At the r2SCAN+rVV10 level, rhombohedral UBa3KS6 in R-3c, rhombohedral shows an electrons per atom (filled shells, K 3p) of 6.0, a band centre from the valence band top (filled shells, K 3p) of -13.07 eV, an electrons per atom (filled shells, Ba 5p) of 6.0, a band centre from the valence band top (filled shells, Ba 5p) of -12.34 eV, an electrons per atom (filled shells, U 6d) of 2.8 and an electrons per atom (filled shells, U 5f) of 2.8.
At the r2SCAN+rVV10 level, a film of NdTe(100) [Fm$\bar{3}$m] on TmMg(111) [Pm$\bar{3}$m] shows a work of separation of 1.35 J/m², a shortest distance across of 2.94 Å and a contact potential of 0.17 eV.
According to DFT (r2SCAN), ScHfCu$_{4}$ in P4/mmm has a formation energy of -0.2 eV per atom.
At the DFT (r2SCAN) level, LaAuZn in P63/mmc shows a states at the Fermi level of 0.63 per eV per atom.
According to r2SCAN+rVV10, BaHgGeS$_{4}$ in Ama2 has an electron density of states mass of 0.56 m_e, an effective density of conduction states at 300 K of 1.1e+19 per cm³, a distance to the next conduction band of 0.63 eV, a hole mass of 0.94 m_e, a hole density of states mass of 1.2 m_e and an effective density of valence states at 300 K of 3.4e+19 per cm³.
According to DFT (r2SCAN), LaAu3 in P63/mmc (remark: metallic, and in good metals electrons carry most of the heat) has a bulk over shear modulus of 3.55, a longitudinal sound speed of 2.95 km/s, a transverse sound speed of 1.34 km/s, a mean sound speed of 1.51 km/s, a Debye temperature of 158 K and a minimum lattice thermal conductivity of 0.39 W/(m K).
According to DFT (r2SCAN), TaNb$_{5}$Rh$_{2}$ in P$\bar{4}$m2 has a states at Fermi level with spin-orbit coupling of 0.53 per eV per atom and a cohesive energy with spin-orbit coupling of 6.55 eV/atom.
At the r2SCAN+rVV10 level, Ge2SbS3 in P21/m shows an elastic constant (C44) of 18.9 GPa, an elastic constant (C55) of 20.1 GPa, an elastic constant (C66) of 18.5 GPa, an elastic constant (C15) of -0.2 GPa, an elastic constant (C25) of 1.9 GPa and an elastic constant (C35) of 4.8 GPa.
According to DFT (r2SCAN), Y2Ge2O7 in P43212 has a mean linear thermal expansion (1000 K) of 5.7 ppm/K and a mean linear thermal expansion (1300 K) of 5.8 ppm/K.
At the r2SCAN+rVV10 level, CdIBr in P3m1 shows an electron mass (in the ab plane) of 0.27 m_e and an electron mass (along c) of 0.29 m_e.
At the r2SCAN, for the best-conducting or the mean polarisation level, PrRe$_{4}$Si$_{2}$ in Cmmm (remark: above a zero of ε1 at 0.72 eV that is too damped to count) shows an energy of the lowest plasmon for the best-conducting or the mean polarisation of 18.41 eV.
At the DFT (r2SCAN) level, Y$_{8}$Al in I4/mmm shows an elastic constant (C11) of 73.5 GPa, an elastic constant (C12) of 13.4 GPa, an elastic constant (C13) of 33.4 GPa, an elastic constant (C33) of 55.9 GPa, an elastic constant (C44) of 33.1 GPa and an elastic constant (C66) of 15.3 GPa.
According to hybrid DFT (HSE06), the (110) surface of InGa2Sb3 in Cmc21 (8.6 Å film) has a mean distance to the nearest neighbour of 2.655 Å, a distance between the film's outermost nuclei of 8.150 Å and a shortest distance between two atoms of 2.589 Å.
At the HISS level, an ultrathin sheet of In$_{2}$SeS in Pmn2$_{1}$ (1-layer-thick film) shows a surface electron affinity of 4.1 eV.
At the DFT (r2SCAN) level, trigonal RbK5As2 in P3m1 (remark: doubtful) shows a hole mass (harmonic mean over directions) of 1.671 m_e.
According to r2SCAN with HSE06 band edges, the ZrIr$_{2}$–6H-SiC(0001) interface (remark: this method failed its lab check) has an electron barrier of 1.43 eV and a hole barrier of 1.48 eV.